DFT results

Crystal	Space group	Method	Result
PdIrSi	Amm2	DFT (PBEsol)	unit cell volume 250.9 Å³; number of atoms in the cell 18
SrVS3	Cmc21	DFT (PBEsol)	unit cell volume 393.0 Å³; number of atoms in the cell 20
AuBrF	C2/m	rev-vdW-DF2	unit cell volume 536.2 Å³; number of formula units Z 8
AgPtCuAl	Pmmm	DFT (r2SCAN)	volume of the conventional unit cell 57.56 Å³; number of formula units Z 1